Computed values

[DFT-PBEsol] C15 EuPt2: current-weighted average electron MFP ⟨ℓ⟩ at room temperature = 6.0 nm, spin polarisation of the current towards the majority spin = 37 %